First-principles data

Compound  Space group  Method  Volume [Å³/atom]
Ba3Mg3Zn2  Cmcm  DFT-r2SCAN  33.0